{"compound": "half-Heusler YNiBi", "system": "temperature: 300, bands: hse06, carriers: holes, doping: 19", "method": "AMSET without the carriers' screening of phonons (r2SCAN's bands fitted to HSE06's, with spin-orbit coupling)", "p-type Seebeck coefficient S (10¹⁹ cm⁻³, 300 K, AMSET) [μV/K]": 218, "peak thermoelectric power factor (PF) for holes calculated with AMSET at room temperature [μW/(cm K²)]": 34.3, "maximum p-type power factor along the best axis at room temperature from AMSET [μW/(cm K²)]": 34.3, "p-type power factor anisotropy at room temperature (AMSET, best-axis peak over worst-axis value at the same doping)": 1.0, "dimensionless figure of merit at room temperature, optimized over hole concentration, for an assumed phonon thermal conductivity": 0.63}